DFT results

Crystal  Symmetry  System  Functional  Remark  Result
SnGe2SeTe2  Immm  -  TPSSh  -  calculated band gap 0.5 eV
MnNbSe4  C2/m  -  r2SCAN+rVV10  -  volume 22 Å³ per atom
CH3O7PrS  P43  -  r2SCAN+rVV10  -  electron density of states mass 7.7 m_e; effective density of conduction states at 300 K 5.4e+20 per cm³; distance to the next conduction band 0.01 eV; hole mass 4.3 m_e; hole density of states mass 3.9 m_e; effective density of valence states at 300 K 1.9e+20 per cm³
Cr2Pd9Te  P4/mmm  -  r²SCAN  -  states at the Fermi level 1.17 per eV per atom
Zr8Tc  R-3  spin-orbit: if heavy  r2SCAN with the coupling to phonons  -  Sommerfeld coefficient γ in r2SCAN, with any correction for spin-orbit coupling 66.62 mJ/(mol K²)
RhGaS  Pmn21  +2% uniaxial strain along [010]  PET-MAD-S 1.6 (machine-learned potential)  without LO-TO splitting  top optical phonon 389 cm⁻¹
SrLaRh2N2  P-4m2  -  r2SCAN+SOC  -  density of states within about 0.2 eV of the Fermi level 0.330 states/eV per atom
CoPd4Ag  P4/mmm  -  r2SCAN + spin-orbit coupling  -  orbital moments (spins along c, Co) 0.108 μB; orbital moments (spins along a, Co) 0.088 μB